Calculated properties

Within strained cells' stresses (r2SCAN), HgAsP (Pna21) (temperature: 900, bands: hse06, carriers: electrons, doping: 19) is found to have a P-wave modulus M as provided to AMSET of 83 GPa.
Within DFT-r2SCAN, TbRu2CP (Cmcm) (remark: metallic, and in good metals electrons carry most of the heat) is found to have a κel at room temperature from the Wiedemann–Franz relation of 24 W/m-K, a Pugh's ductility index (B/G) of 2.34, a vl of 5.92 km s⁻¹, a transverse wave speed cT of 3.09 km s⁻¹, a Debye sound velocity vD of 3.45 km s⁻¹, a Debye temperature of 421 K and a minimum lattice contribution to the thermal conductivity of 1.1 W/m-K.
orthorhombic ordered Ta0.5Nb0.5NiB (Amm2) was studied in DFT-r2SCAN (remark: metallic, and in good metals electrons carry most of the heat), where its Pugh's ductility index (B/G) equals 1.68, its vl equals 6.76 km s⁻¹, its transverse wave speed cT equals 3.89 km s⁻¹, its Debye sound velocity vD equals 4.32 km s⁻¹, its Debye temperature equals 578 K and its minimum lattice contribution to the thermal conductivity equals 1.6 W/m-K.
Within DFT-r2SCAN, triclinic Ag6S2F3 (P-1) is found to have a C11 of 89.2 GPa, a C12 of 48.8 GPa, a C13 of 53.4 GPa, a C22 of 111 GPa, a C23 of 37.3 GPa and a C33 of 68.1 GPa.
A random substitutional alloy of Nb3Te0.75Pb0.25 (Pm-3n) was studied in DFT-r2SCAN, where its formation energy per atom equals -0.19 eV per atom.
trigonal TiTe2(0001) on monoclinic Bi2O3(11-1) was studied in r2SCAN+rVV10 (remark: this method failed a lab check: work of separation), where its interfacial work of separation equals 0.33 J m-2.
tetragonal ordered K0.5Rb0.5GaTe2 (I422) was studied in SCAN+rVV10, where its hole effective mass (harmonic mean over directions) equals 0.616 m0 and its energy relative to the composition-weighted average of RbGaTe2 and KGaTe2 in their I4/mcm forms equals 2.805 meV per atom.
Within DFT-r2SCAN, Sc2Ir5P2 (P4/mmm) is found to have a maximum ρλ over the transport axes of 29.5 ×10⁻¹⁶ Ω m².
Within r2SCAN+rVV10, orthorhombic Ag3Cl3F (Cmcm) is found to have a fluorine electric field gradient (Vzz) of 12.3 ×10²¹ V/m² and an EFG asymmetry (F) of 0.53.
monoclinic ScAgAu4 (C2/m) was studied in DFT-r2SCAN, where its wavelength at the reflectance minimum equals 440 nm and its R at the reflectance dip equals 39 %.
Within DFT-r2SCAN, La2Ni4RhSb3 (P-4m2) is found to have a plasma frequency of 3.09 eV, a root-mean-square Fermi velocity of 2.73 ×10⁵ m/s, an electrical resistivity times electron MFP of 14.9 ×10⁻¹⁶ Ω m², a lowest plasma frequency ωp of 2.02 eV, a max. plasma freq. of 3.50 eV and a resistivity × MFP along the best axis of 11.9 ×10⁻¹⁶ Ω m².
Within DFT-r2SCAN, monoclinic Li31Zr16N31 (Cm) is found to have a formation energy per atom of -1.29 eV per atom.
Ce3NpO8 (R-3m) was studied in DFT-r2SCAN, where its Np local moment equals 2.59 Bohr magnetons.
Tl6Br5F (C2/m) was studied in r2SCAN+rVV10, where its electron effective mass at 5° from [101] equals 0.23 m0, its electron effective mass me* along the b direction equals 0.30 m0 and its electron effective mass at 7° from [10−1] equals 0.49 m0.
monoclinic AuPt5 (C2/m) (at 16 GPa) was studied in TM, where its near-Fermi-level density of states (DOS, window half-width ≈ 0.2 eV) equals 1.358 states/eV per atom.
Within DFT-r2SCAN, cubic Ba2YZrO6 (Fm-3m) is found to have an interband part of Im ε(ω) at a photon energy of 0.5 eV of 1.9, an interband part of Im ε(ω) at a photon energy of 0.75 eV of 0.58, an interband part of Im ε(ω) at a photon energy of 1 eV of 0.25, an interband part of Im ε(ω) at a photon energy of 1.25 eV of 0.34, an interband part of Im ε(ω) at a photon energy of 1.5 eV of 0.37 and an interband part of Im ε(ω) at a photon energy of 2 eV of 0.14.
Within r2SCAN+U, CrVO4-III (temperature: 300) (remark: without scattering by spins) is found to have a largest principal value of the r2SCAN+U BTE lattice thermal conductivity tensor at room temperature of 29.46 W/m-K, an orientation-averaged κph at room temperature with all elements monoisotopic (Boltzmann transport, r2SCAN with a Hubbard U correction) of 28.47 W/m-K, a κph,a (300 K, r2SCAN+U BTE) of 29.46 W/m-K, a lattice contribution to the thermal conductivity along b at room temperature (Peierls–Boltzmann equation, r2SCAN with a Hubbard U correction) of 26.47 W/m-K and a κph ∥ c (300 K, BTE, r2SCAN with Hubbard U) of 29.04 W/m-K.
monoclinic Sn3S4Se2 (C2/m) (-1.5% axial strain in the [010] direction) was studied in DFT (LDA), where its computed bandgap equals 0.60 eV.
Within r2SCAN+rVV10 shifted to the HSE06 gap, monoclinic La2OBr3 (C2/m) is found to have a computed absorption edge offset above Eg of 0.06 eV, an E_onset (direct absorption, α = 10/μm) of 1.60 eV, a linear absorption coefficient (direct transitions, 589 nm) of 21 per μm and an ideal PCE at 0.5 μm absorber thickness (direct transitions only) of 29.7 %.
rhombohedral KAc2US6 (R3) was studied in r2SCAN+rVV10, where its convex hull distance ΔE_hull equals 111 meV per atom, its E_coh equals 5.33 eV per atom, its ρ equals 5.10 g/cm^3 and its DFT+SOC formation energy equals -2.028 eV per atom.
Within DFT-r2SCAN, Ca2PtZn3 (P63/mmc) is found to have an absolute value of the nuclear quadrupole coupling constant of zinc of 8.95 MHz and a highest ν_NQR(Zn) of 2.40 MHz.
monoclinic PbC10N2H8Br2 (C2/m) was studied in r2SCAN+rVV10, where its C11 equals 23.5 GPa, its C12 equals 3.2 GPa, its C13 equals 11.9 GPa, its C22 equals 128 GPa, its C23 equals 2.1 GPa and its C33 equals 18.0 GPa.
Within r2SCAN + SOC, free carriers (electrons) in tetragonal SrHfO3 is found to have a thermopower S with 1e+18 carriers/cm³ at 900 K of -661 μV K⁻¹, a thermopower S with 1e+19 carriers/cm³ at 900 K of -464 μV K⁻¹, a thermopower S with 1e+20 carriers/cm³ at 900 K of -275 μV K⁻¹ and a thermopower S with 1e+21 carriers/cm³ at 900 K of -122 μV K⁻¹.
Electrons in CuPt-ordered Ga2AsP (R3m) was studied in r2SCAN + SOC, where its thermopower S with 1e+18 carriers/cm³ at room temperature equals -359 μV K⁻¹, its thermopower S with 1e+19 carriers/cm³ at room temperature equals -218 μV K⁻¹, its thermopower S with 1e+20 carriers/cm³ at room temperature equals -109 μV K⁻¹ and its thermopower S with 1e+21 carriers/cm³ at room temperature equals -49 μV K⁻¹.
monoclinic Pd3In2Sb2 (P2_1/c) was studied in DFT-r2SCAN, where its N(EF) including spin-orbit coupling equals 0.32 per eV per atom.
CuIn2PSe2 (I-4m2) was studied in DFT-r2SCAN, where its formation energy per atom equals -0.49 eV per atom.
Within DFT-PBEsol, tetragonal Al4NSb3 (I-42m) (+4.5% uniaxial deformation along [110], cell otherwise fixed) is found to have a lowest q = 0 optical phonon frequency ν_opt (minus sign if imaginary) of 78.98 cm-1.
cubic Nb3Sb (Pm-3n) was studied in DFT-r2SCAN, where its formation energy per atom equals -0.36 eV per atom.
orthorhombic Ta2NiSe5 was studied in r2SCAN+rVV10, where its electronic density of states at the Fermi level N(EF) equals 0.18 per eV per atom.
rhombohedral NaLi2PuCl6 (R3) was studied in r2SCAN+U, where its convex hull distance ΔE_hull equals 28 meV per atom and its ρ equals 3.46 g/cm^3.
Within DFT-r2SCAN, YCdIn (P63mc) is found to have a free-carrier plasma energy without interband screening of 2.24 eV, an unscreened plasma energy (minimum over polarisation directions) of 1.51 eV, a lowest plasmon energy of 10.79 eV, a −ε1/ε2 at 633 nm of 0.07, an absorptance averaged over the solar spectrum in the opaque limit of 46 % and a daylight transmission at 10 nm thickness of 27 %.
Within DFT-r2SCAN, orthorhombic Ni4CuZn (Cmmm) is found to have a formation energy per atom of -0.05 eV per atom.